We ran DFT-r2SCAN on triclinic TiGe$_2$S$_2$O$_4$ (space group P1, no. 1) and found that its unit cell volume is 159.8 Å³ and its number of atoms in the cell is 9.

We ran rVV10 on Cu2TeI5Br (space group P1) and found that its unit cell volume (Z = 1) is 310.8 Å³.

We ran DFT-PBEsol on In2SiO (space group Fdd2) and found that its unit cell volume (32 atoms) is 673.9 Å³.

We ran WC on cubic AgPt$_7$ (space group Fm$\bar{3}$m, no. 225) and found that its unit cell volume is 487.9 Å³ and its number of atoms in the cell is 32.

We ran DFT-PBEsol on monoclinic Bi$_2$In$_4$SeS$_7$ (space group Cm, no. 8) and found that its unit cell volume is 727.2 Å³ and its number of formula units Z is 2.

When trigonal In$_2$Ni$_2$Ge (space group P$\bar{3}$m1, no. 164) is calculated with DFT-r2SCAN, the unit cell volume (5 atoms) is 81.36 Å³ and the volume per atom is 16.27 Å³.

We ran PET-OMat-S (machine-learned potential) on rhombohedral SnSrTe$_2$ (space group R$\bar{3}$m, no. 166) and found that its unit cell volume (hexagonal axes) is 431.0 Å³ and its number of atoms in the cell is 12.

When GeC2O4 (space group C2/c) is calculated with rVV10, the unit cell volume is 363.1 Å³ and the number of formula units Z is 4.